Computed values

Q: What does r2SCAN give for crystalline Pt3Ti on an a-ZrO2 substrate, with 4.5 O/nm² at the interface (remark: a learned potential made the glass; this method failed its lab check)?
A: The EWF is 4.998 eV.

Task: estimate the r2SCAN result for crystalline IrRh on amorphous ZrO2 with 4.5 O/nm² between them (remark: a learned potential made the glass; this method failed its lab check).
Answer: EWF 5.516 eV

Task: estimate the r2SCAN result for crystalline ZrAlN2 on an a-ZrO2 substrate, with 4.5 O/nm² at the interface (remark: a learned potential made the glass; this method failed its lab check).
Answer: EWF 3.597 eV

Q: What does r2SCAN give for crystalline MoNb on an a-ZrO2 substrate, with 4.5 O/nm² at the interface (remark: a learned potential made the glass; this method failed its lab check)?
A: The EWF is 3.933 eV.

Task: estimate the r2SCAN result for Re3Ti on an a-ZrO2 substrate (remark: a learned potential made the glass; this method failed a lab check: effective work function on HfO₂).
Answer: EWF 4.03 eV

Task: estimate the r2SCAN result for crystalline MoRu on an a-ZrO2 substrate (remark: a learned potential made the glass; this method failed its lab check).
Answer: EWF 4.098 eV

Q: What does r2SCAN give for Bi3Ba on an a-Al2O3 substrate (remark: a learned potential made the glass; this method failed a lab check: effective work function on HfO₂)?
A: The EWF is 3.55 eV.

Task: estimate the r2SCAN result for crystalline NbTiC2 on amorphous HfSiO4 (remark: a learned potential made the glass; this method failed its lab check).
Answer: EWF 4.224 eV

Q: What does r2SCAN give for BaPt on an a-ZrO2 substrate (remark: a learned potential made the glass; this method failed a lab check: effective work function on HfO₂)?
A: The EWF is 3.575 eV.

Task: estimate the r2SCAN result for Pb3Zn on an a-HfO2 substrate (remark: a learned potential made the glass; this method failed a lab check: effective work function on HfO₂).
Answer: EWF 4.015 eV

Task: estimate the r2SCAN result for BaTa on an a-SiO2 substrate (remark: a learned potential made the glass).
Answer: EWF 2.811 eV and workfunction of the detached gate metal 2.252 eV

Q: What does r2SCAN give for HfPd on an a-SiO2 substrate (remark: a learned potential made the glass)?
A: The EWF is 3.99 eV, the workfunction of the detached gate metal is 3.86 eV and the W_sep (unrelaxed) is 1.93 J m-2.

Task: estimate the r2SCAN result for NbRu on amorphous ZrO2 (remark: a learned potential made the glass; this method failed a lab check: effective work function on HfO₂).
Answer: EWF 4.028 eV

Task: estimate the r2SCAN result for BeSi3 on an a-Al2O3 substrate (remark: a learned potential made the glass; this method failed a lab check: effective work function on HfO₂).
Answer: EWF 3.77 eV

Task: estimate the r2SCAN result for largely disordered Ca3Ir on an a-ZrO2 substrate, with 4.5 O/nm² at the interface (remark: a learned potential made the glass; this method failed its lab check).
Answer: EWF 3.584 eV

Q: What does r2SCAN give for Ti3Nb on amorphous ZrO2 (remark: a learned potential made the glass; this method failed a lab check: effective work function on HfO₂)?
A: The EWF is 3.786 eV.

Q: What does r2SCAN give for Re on an a-SiO2 substrate (remark: a learned potential made the glass)?
A: The EWF is 4.220 eV, the workfunction of the detached gate metal is 4.463 eV and the W_sep (unrelaxed) is 1.177 J m-2.

Task: estimate the r2SCAN result for crystalline Ta3ZrC4 on an a-ZrO2 substrate, with 7 O/nm² at the interface (remark: a learned potential made the glass; this method failed its lab check).
Answer: EWF 3.677 eV

Q: What does r2SCAN give for crystalline Mo3WC4 on an a-HfSiO4 substrate, with 4.5 O/nm² at the interface (remark: a learned potential made the glass; this method failed its lab check)?
A: The EWF is 4.711 eV.

Q: What does r2SCAN give for crystalline Ta3Zn on an a-ZrO2 substrate (remark: a learned potential made the glass; this method failed its lab check)?
A: The EWF is 3.643 eV.